Computed values

cubic NaPb3 [Pm-3m] | GGA-PBEsol | density of states within about 0.2 eV of the Fermi level: 0.505 states/eV per atom | shear modulus (Hill average): 13.37 GPa | Young's modulus (Hill average): 35.98 GPa | elastic constant C11: 50.80 GPa | elastic constant C12: 32.81 GPa | elastic constant C44: 17.45 GPa
KLiI2 [P4/mmm] | rSCAN | calculated band gap: 4.15 eV
hexagonal RuB (ruthenium monoboride) [P-6m2] | r²SCAN | volume: 10.1 Å³/atom
BaPd2Ge2 [I4/mmm] | GGA-PBE | density: 7.32 g/cm³ | energy above competing phases: 10 meV/atom | cohesive energy: 4.02 eV/atom | states at Fermi level: 0.64 per eV per atom
tetragonal Be2SiS4 [I-42m] | r²SCAN | net moment: 0.00 μB/atom
monoclinic Y2Mn6O9 [C2/m], double counting: following, kelvin: 600 | PBEsol+DMFT at 600 K, paramagnetic | gap of the paramagnet by DMFT: 3.4 eV | paramagnet's largest lasting local moment along one axis by DMFT: 4.8 μB | largest instantaneous local moment along one axis by DMFT: 4.86 μB
orthorhombic Ca3Pt [Pnma] | r²SCAN | density: 4.31 g/cm³ | energy above competing phases: 5 meV/atom | cohesive energy: 3.62 eV/atom | states at Fermi level: 0.56 per eV per atom
cubic Al2Sn [Fm-3m] | r²SCAN+D3(BJ)-ATM | lowest optical phonon at the zone centre (negative if imaginary): 163.5 cm⁻¹
orthorhombic K2SiO3 (potassium metasilicate) [Cmcm] | HSE06 | energy of formation: -2.38 eV/atom; vs experiment: K2SiO3 (phase not stated): formation enthalpy = -1548.1 kJ/mol (single crystal, 298.15 K, HF solution calorimetry)
NbRu2Zn [P4/mmm] | r²SCAN | volume: 14.6 Å³/atom
NaMnBi [P4/nmm] | r²SCAN | energy of formation: -0.36 eV/atom
W2GeSi [P-6m2] | r²SCAN | lowest optical phonon at the zone centre (negative if imaginary): 148.0 cm⁻¹ | resistivity from phonons at 300 K (in the basal plane): 22.93 μΩ cm | resistivity from phonons at 300 K (along c): 9.017 μΩ cm | electron-phonon coupling constant λ: 0.206 | electrons' mean free path at 300 K: 14.37 nm
hexagonal tungsten carbide [P-6m2], uniaxial strain ε = -1.2% along [0001] | r²SCAN | resistivity from phonons at 300 K (in the basal plane): 11.31 μΩ cm | resistivity from phonons at 300 K (along c): 14.11 μΩ cm | electron-phonon coupling constant λ: 0.156 | electrons' mean free path at 300 K: 24.80 nm; vs experiment: unstrained WC (P-6m2): resistivity = 19.2 μΩ cm (printed as conductivity); unstrained WC (δ-WC, hexagonal, P-6m2): resistivity = 20 μΩ cm
orthorhombic UO2Cl2 (uranyl chloride) [Imma] | r²SCAN+U | energy of formation: -2.48 eV/atom; vs experiment: UO2Cl2 (Pnma): formation enthalpy = -1255 kJ/mol (298 K)
tetragonal TaHfWC3 [I4mm], constrained to the TaNbWC3 lattice | GGA-PBEsol | density of states within about 0.2 eV of the Fermi level: 0.311 states/eV per atom
orthorhombic Sr5In4N2 [Immm] | r²SCAN+rVV10 | volume: 26.4 Å³/atom